Computed values

| formula | space group | functional | result |
|---|---|---|---|
| Al4 S5 Se1 | Cm, No. 8 | DFT (LDA) | unit cell volume 387.2 Å³; number of formula units Z 2 |
| Fe9 Mn3 Rh1 | P1, No. 1 | DFT (r2SCAN) | unit cell volume (13 atoms) 162.0 Å³ |
| Ba1 Bi1 Fe1 Se6 Sr1 | F$\bar{4}$3m, No. 216 | DFT-PBE | unit cell volume 1146 Å³; number of atoms in the cell 40 |
| ordered Hf$_{0.5}$Zr$_{0.5}$GeO$_{4}$ | I$\bar{4}$m2, No. 119 | SevenNet-l3i5+D3(BJ) (machine-learned potential) | unit cell volume (24 atoms) 284.1 Å³; volume per atom 11.84 Å³ |
| molybdenum (Mo) | - | TPSS | unit cell volume (2 atoms) 31.33 Å³; volume per atom 15.67 Å³ |
| Cu2 In1 Te4 Tl1 | C2, No. 5 | DFT-PBEsol | unit cell volume 482.5 Å³; number of formula units Z 2 |
| Zr3Cu4Ga2 | P-62m | r2SCAN+D3(BJ) | unit cell volume 141.1 Å³; number of formula units Z 1 |
| chalcopyrite silver indium selenide | - | r2SCANh | unit cell volume 447.5 Å³; number of formula units Z 4 |
| Br3 N1 Sn3 | P$\bar{6}$, No. 174 | r2SCAN+rVV10 | unit cell volume (7 atoms) 219.4 Å³; volume per atom 31.34 Å³ |
| Ge3 Pt2 Y3 | Cmcm, No. 63 | DFT (r2SCAN) | unit cell volume (Z = 4) 652.8 Å³ |
| Ag1 Si2 Sr3 | Pnma, No. 62 | DFT (r2SCAN) | unit cell volume (Z = 4) 721.0 Å³ |
| Cu1 Mg1 Sr2 | Cmmm, No. 65 | DFT-PBEsol | unit cell volume 238.8 Å³; number of atoms in the cell 8; volume per atom 29.84 Å³ |
| Ag2 Pd5 Zr1 | I4/mmm, No. 139 | EAM (force field) | unit cell volume 263.4 Å³; number of formula units Z 2 |
| O9 Sr3 Ti1 Zr2 | Cmmm, No. 65 | SevenNet-0 (machine-learned potential) | unit cell volume (Z = 2) 420.3 Å³ |
| Hf1 In1 Pt1 | F$\bar{4}$3m, No. 216 | DFT (r2SCAN) | unit cell volume (Z = 4) 258.5 Å³; volume per atom 21.54 Å³ |
| zircon-type gadolinium vanadate | - | r2SCAN+U | unit cell volume (Z = 4) 330.2 Å³ |